Computed values

Within DFT (r2SCAN), LuNi2IrB2 (space group Cmmm) is found to have a ΔEf of -0.62 eV atom⁻¹.
Within DFT (r2SCAN), HfZrF8 (space group C2) is found to have a high-frequency dielectric constant ε∞ of 2.75, a lowest optical phonon frequency of 76 1/cm, a frequency of the highest optical mode at the Γ point (LO–TO splitting included) of 601 1/cm, a total bandwidth of hyperbolic dispersion of 242 1/cm and an ω_min of the polar optical modes of 172 1/cm.